Simulation summary

* aragonite CaCO3 (Pnma), yttrium dopant on a calcium site (Y_{Ca}), in the growth that favours it most: r²SCAN with HSE06 band edges (remark: further charges may be stable) energy of formation for net charge +1 with the electron chemical potential at the VBM -2.82 eV, energy of formation for net charge 0 with the electron chemical potential at the VBM 2.31 eV, energy of formation for net charge -1 with the electron chemical potential at the VBM 5.87 eV
* ordered CaSe0.2S0.8 (C2/m), lanthanum dopant on a calcium site (La_{Ca}), site 2a at 0 0 0, in the growth that favours it most: r²SCAN with HSE06 band edges energy of formation for net charge +1 with the electron chemical potential at the VBM -2.37 eV, energy of formation for net charge 0 with the electron chemical potential at the VBM 0.82 eV
* Li2W2O7 (lithium tungsten oxide) (P-1), sulfur dopant on an oxygen site (S_{O}), site 2i at 0.08 0.71 0.87, in the growth that favours it most: r²SCAN with HSE06 band edges (remark: further charges may be stable) energy of formation for net charge +4 with the electron chemical potential at the VBM -6.28 eV, energy of formation for net charge +3 with the electron chemical potential at the VBM -4.30 eV, energy of formation for net charge +2 with the electron chemical potential at the VBM -2.64 eV, energy of formation for net charge 0 with the electron chemical potential at the VBM 1.08 eV
* zinc-blende Ge0.5Si0.5, tantalum dopant on a germanium site (Ta_{Ge}), in the growth that favours it most: r²SCAN with HSE06 band edges energy of formation for net charge +1 with the electron chemical potential at the VBM 4.48 eV, energy of formation for net charge 0 with the electron chemical potential at the VBM 4.67 eV, energy of formation for net charge -1 with the electron chemical potential at the VBM 5.21 eV, energy of formation for net charge -2 with the electron chemical potential at the VBM 6.85 eV
* CuZn2AlSe4 (copper zinc aluminum selenide) (I-42m), copper vacancy (V_{Cu}), in the growth that favours it most: r²SCAN with HSE06 band edges energy of formation for net charge 0 with the electron chemical potential at the VBM 0.88 eV, energy of formation for net charge -1 with the electron chemical potential at the VBM 0.99 eV
* TiAs2O7 (C2/c), titanium vacancy (V_{Ti}), in the growth that favours it most: r²SCAN with HSE06 band edges (remark: further charges may be stable) energy of formation for net charge +4 with the electron chemical potential at the VBM 0.88 eV, energy of formation for net charge +2 with the electron chemical potential at the VBM 3.46 eV, energy of formation for net charge +1 with the electron chemical potential at the VBM 5.44 eV, energy of formation for net charge 0 with the electron chemical potential at the VBM 7.32 eV, energy of formation for net charge -1 with the electron chemical potential at the VBM 10.32 eV, energy of formation for net charge -2 with the electron chemical potential at the VBM 12.15 eV
* CaSeO4 (I41/a), cobalt dopant on a calcium site (Co_{Ca}), in equilibrium with the phases into which the crystal would decompose: r²SCAN with HSE06 band edges (remark: further charges may be stable) energy of formation for net charge +3 with the electron chemical potential at the VBM 0.41 eV, energy of formation for net charge +2 with the electron chemical potential at the VBM 1.19 eV, energy of formation for net charge +1 with the electron chemical potential at the VBM 0.82 eV, energy of formation for net charge 0 with the electron chemical potential at the VBM 1.99 eV, energy of formation for net charge -1 with the electron chemical potential at the VBM 6.27 eV, energy of formation for net charge -2 with the electron chemical potential at the VBM 10.40 eV
* Er2HfS5 (erbium hafnium sulfide) (Pnma), zirconium dopant on an erbium site (Zr_{Er}), in the growth that favours it most: r²SCAN with HSE06 band edges (remark: further charges may be stable) energy of formation for net charge +1 with the electron chemical potential at the VBM -1.02 eV, energy of formation for net charge 0 with the electron chemical potential at the VBM 0.59 eV, energy of formation for net charge -1 with the electron chemical potential at the VBM 3.02 eV